At the HSE12s level, TiRh3In2 (P4/mmm, tetragonal) shows a D(E) averaged from about 0.2 eV below to about 0.2 eV above EF of 0.293 states/eV per atom. At the r²SCAN level, Ca6GaSn2 (P-62m, hexagonal) shows a computed electronic band gap Eg with SOC included of 0.00 eV. According to r²SCAN, K3SrAc2O6 (C2/m, monoclinic) has a principal EFG component Vzz at the Sr site of 6.43 ×10²¹ V/m², a Sr-site field-gradient asymmetry parameter of 0.58, a magnitude of CQ(Sr) of 47.4 MHz, a highest NQR transition frequency for Sr of 7.68 MHz, a principal EFG component Vzz at the Ac site of 45.9 ×10²¹ V/m² and an Ac-site field-gradient asymmetry parameter of 0.32. At the r²SCAN level, Ca2Au4Zn3 (Cmce, orthorhombic) shows a density of states at the Fermi level with spin-orbit coupling of 0.32 per eV per atom. According to r²SCAN, Hf2Pd4Au3 (C2/m) has an interband part of Im ε(ω) at a photon energy of 0.5 eV of 56, an interband part of Im ε(ω) at a photon energy of 0.75 eV of 27, an interband part of Im ε(ω) at a photon energy of 1 eV of 18, an interband part of Im ε(ω) at a photon energy of 1.25 eV of 18, an interband part of Im ε(ω) at a photon energy of 1.5 eV of 16 and an interband part of Im ε(ω) at a photon energy of 2 eV of 20. According to r2SCAN+U, Ba2CuTeO6 (I4/mmm) has a Cu spin moment magnitude (with SOC) of 0.72 μ_B. At the DFT-LDA level, PbCdSe2 (Pmmn, orthorhombic) shows a min. optical phonon freq. at Γ (imag. as negative) of 20.56 cm⁻¹. At the GGA-PBEsol level, Ge2Sn5C (Pmm2, orthorhombic) shows a volume of 26 Å3/atom.